Calculated properties

| compound | symmetry | case | method | remark | result |
|---|---|---|---|---|---|
| Y5Al2Se2 | Cmce | - | r2SCAN | - | volume 25.1 Å³/atom |
| Li4CoFe3(PO4)4 | Pm | - | r²SCAN+U | - | Curie temperature 29 K; mean field temperature 44 K; Curie Weiss temperature -45 K; magnon bandwidth 6.8 meV |
| RuPdCuGe | No. 216 | - | r2SCAN | - | interband ε2 (0.5 eV) 22; interband ε2 (0.75 eV) 35; interband ε2 (1 eV) 29; interband ε2 (1.25 eV) 22; interband ε2 (1.5 eV) 27; interband ε2 (2 eV) 15 |
| LuAlSi2O7 | C2 | - | SG4 | - | mean electronic relative permittivity 3.283; long-wavelength refractive index (mean over directions) 1.812 |
| CuMn5Br12 | No. 12 | - | r²SCAN+U+rVV10 shifted to the HSE06 gap | - | calculated onset above band gap 0.07 eV; onset of direct absorption at 10 per μm 1.83 eV; direct absorption at 589 nm 6.9 per μm; efficiency of an ideal solar cell 0.5 μm thick by direct absorption 26.5 % |
| MnAgGa2Te4 | No. 121 | - | HSE06 | - | calculated band gap 0.00 eV |
| CdAt2 | No. 137 | - | LDA | - | lowest optical phonon at the zone centre (negative if imaginary) 20.80 cm⁻¹ |
| AlHBr4 | No. 15 | - | r²SCAN+rVV10 shifted to the HSE06 gap | - | onset of direct absorption at 1 per μm 5.13 eV; calculated onset above band gap 0.15 eV; onset of direct absorption at 10 per μm 5.55 eV; direct absorption at 589 nm 0.00 per μm; efficiency of an ideal solar cell 0.5 μm thick by direct absorption 0.0 % |
| Ho2GaSi | No. 11 | (111) face | r2SCAN | - | work function 3.72 eV |
| rorisite (CaClF) | P4/nmm | - | r2SCAN | - | mean Bader charge (Ca) 1.66 e; mean Bader charge (Cl) -0.82 e; mean Bader charge (F) -0.85 e |
| Be4FeGe | No. 216 | - | PBEsol | - | shear modulus (Hill average) 90.34 GPa; Young's modulus (Hill average) 226.9 GPa; elastic constant C11 345.4 GPa; elastic constant C12 59.28 GPa; elastic constant C44 65.83 GPa; Poisson's ratio (Hill average) 0.256 |
| WRuIr2 | No. 63 | - | HSE06 | - | formation energy -0.43 eV/atom |
| K4NaF5 | No. 166 | - | r2SCAN | - | hole mass (in the ab plane) 37 m_e |
| SrIrO4 | No. 57 | (010) face, a half-occupied layer of O termination above Sr | r2SCAN | - | surface energy 0.82 J/m2 |
| Cs2NaMnH6 | No. 164 | -1.5% equibiaxial strain in (0001) | PBEsol | - | volume 17.9 Å³/atom |
| Ge7Si25 | No. 1 | electrons | HSE06 + SOC | - | Seebeck coefficient at 900 K (doping 1e+18 per cm³) -602 μV/K; Seebeck coefficient at 900 K (doping 1e+19 per cm³) -449 μV/K; Seebeck coefficient at 900 K (doping 1e+20 per cm³) -256 μV/K; Seebeck coefficient at 900 K (doping 1e+21 per cm³) -94 μV/K |
| Mn2SiO5 | No. 15 | - | r2SCAN | - | volume 11.1 Å³/atom |
| TiIrZn | No. 164 | - | r2SCAN | - | reflectance (450 nm) 49 %; reflectance (550 nm) 53 %; reflectance (633 nm) 58 %; reflectance (650 nm) 59 % |
| VCr2Si6 | No. 21 | - | r2SCAN | - | mean Bader charge (V) 0.84 e; mean Bader charge (Cr) 0.47 e; mean Bader charge (Si) -0.30 e |
| Cd5SeS4 | No. 160 | - | r²SCAN + SOC | - | undoped Seebeck coefficient (a, 600 K) -565 μV/K; undoped Seebeck coefficient (a, 900 K) -413 μV/K; undoped Seebeck coefficient (c, 600 K) -1020 μV/K; undoped Seebeck coefficient (c, 900 K) -710 μV/K |
| a-O0.6667Te0.3333 | - | substitutional sulfur impurity at the oxygen site | HSE06 | this method missed its lab check; a learned potential made the glass; only 2 of 6 sites gave a value | standard deviation over sites of the vertical level above valence band (charge +1 to +2) 0.12 eV |
| CaPtAl | Pnma | - | r2SCAN | - | states at the Fermi level per eV per atom of its element (Ca 3d) 0.29; states at the Fermi level per eV per atom of its element (Pt 5d) 0.19; states at the Fermi level per eV per atom of its element (Al 3p) 0.55 |
| Ca4Nb2O9 | No. 2 | - | r2SCAN | - | electron mass (at 15° from [1−11]) 0.77 m_e; electron mass (at 10° from [11−1]) 1.2 m_e |
| CuGePS | No. 160 | - | HSE06 + SOC | - | electron effective mass 0.27 m_e |